Computed values

When HgZn3Se2Te2 (space group Pmm2) is calculated with PET-MAD-S 1.6+D3(BJ) (machine-learned potential), the volume of the conventional unit cell is 213.5 Å³, the number of formula units Z is 1 and the volume per atom is 26.68 Å³.
We ran r²SCAN+rVV10 on Na2Mg3F8 (space group No. 12) and found that its unit-cell volume is 315.1 Å³ and its number of formula units Z is 2.
When SnSi2 (space group No. 156) is calculated with PBEsol, the volume of the unit cell (6 atoms) is 147.1 Å³ and the volume per atom is 24.52 Å³.
We ran r²SCAN on RuCoNiSi6 (space group No. 44) and found that its cell volume V is 240.9 Å³ and its number of formula units Z is 2.
When ordered In0.2Ga0.8As (space group No. 119) is calculated with r²SCAN, the cell volume V is 476.8 Å³, the number of atoms in the cell is 20 and the volume per atom is 23.84 Å³.
We ran r²SCAN on CdNiO2 (space group R-3m) and found that its unit cell volume (hexagonal axes, Z = 3) is 131.3 Å³ and its volume per atom is 10.94 Å³.
We ran PET-OMAD-S (machine-learned potential) on ordered ZnSe0.75S0.25 (space group No. 215) and found that its unit cell volume (8 atoms) is 172.3 Å³.
When PdPtAg10 (space group No. 12) is calculated with EAM (force field), the unit cell volume (Z = 2) is 394.4 Å³.
We ran r²SCAN on MgLa6Al (space group No. 123) and found that its unit cell volume is 259.1 Å³ and its number of formula units Z is 1.
We ran PBEsol on MgTa4Rh5 (space group P4/mmm) and found that its unit cell volume is 152.9 Å³ and its number of atoms in the cell is 10.
When Li2PaCl6 (space group No. 163) is calculated with r²SCAN+rVV10, the unit-cell volume is 425.9 Å³, the number of formula units Z is 2 and the volume per atom is 23.66 Å³.
When barium hexafluorostannate (space group No. 148) is calculated with rev-vdW-DF2, the unit-cell volume (hexagonal axes) is 354.7 Å³ and the number of atoms in the cell is 24.
When Hf2MoFe (space group No. 225) is calculated with r²SCAN, the cell volume is 266.8 Å³ and the number of atoms in the cell is 16.
We ran HSE06 on magnesium indium telluride (space group No. 82) and found that its unit-cell volume (Z = 2) is 506.1 Å³.
We ran r²SCAN on Zr2NbZn (space group No. 123) and found that its unit-cell volume (4 atoms) is 77.52 Å³ and its volume per atom is 19.38 Å³.
When BaNiGe (space group No. 129) is calculated with PBEsol, the volume of the conventional unit cell is 159.7 Å³ and the number of atoms in the cell is 6.
We ran PET-OMAD-S (machine-learned potential) on Ti3Ru2Zn (space group No. 123) and found that its conventional cell volume is 86.54 Å³ and its number of formula units Z is 1.
When ordered Hf0.5Ti0.5N (space group No. 123) is calculated with PBEsol, the unit cell volume is 41.88 Å³, the number of atoms in the cell is 4 and the volume per atom is 10.47 Å³.
When magnesium metavanadate (space group No. 12) is calculated with PBEsol, the conventional cell volume (18 atoms) is 236.7 Å³ and the volume per atom is 13.15 Å³.
When ordered Hg0.5Zn0.5Te0.5S0.5 (space group No. 160) is calculated with r²SCAN+rVV10, the conventional cell volume (hexagonal axes) is 320.5 Å³ and the number of atoms in the cell is 12.
When Hf2TiIr2PdZnIn2 (space group No. 38) is calculated with PBEsol, the cell volume V is 307.8 Å³, the number of atoms in the cell is 18 and the volume per atom is 17.10 Å³.
When HfZrNi4 (space group No. 216) is calculated with vdW-DF, the unit cell volume is 348.1 Å³ and the number of formula units Z is 4.
We ran r²SCAN on NaCu2S2 (space group R-3m) and found that its volume of the unit cell (hexagonal axes, Z = 3) is 269.8 Å³.
We ran PET-OMat-S (machine-learned potential) on NbTaGe (space group No. 129) and found that its unit-cell volume (6 atoms) is 105.1 Å³ and its volume per atom is 17.52 Å³.
When Be2PCl (space group No. 122) is calculated with r²SCAN, the cell volume is 257.6 Å³ and the number of formula units Z is 4.
We ran PET-OMat-S (machine-learned potential) on Li2Ba2SbBi (space group P-6m2) and found that its volume of the conventional unit cell is 199.4 Å³ and its number of formula units Z is 1.
When In4AlP5 (space group I-4) is calculated with PBEsol, the cell volume (20 atoms) is 485.3 Å³.
We ran r²SCAN+rVV10 on CoCrO3 (space group No. 161) and found that its volume of the conventional unit cell (hexagonal axes) is 269.4 Å³ and its number of atoms in the cell is 30.
We ran r²SCAN+SOC on Ag3BiS4 (space group No. 121) and found that its volume of the unit cell (16 atoms) is 398.7 Å³.
We ran PBE on PrNiO3 perovskite (space group No. 62) and found that its unit cell volume is 229.2 Å³, its number of formula units Z is 4 and its volume per atom is 11.46 Å³.
When GeTa2Te6 (space group No. 2) is calculated with r²SCAN+rVV10, the unit cell volume is 1570 Å³ and the number of formula units Z is 6.
We ran PBE on PbSrHf2O6 (space group No. 99) and found that its cell volume is 145.1 Å³ and its number of atoms in the cell is 10.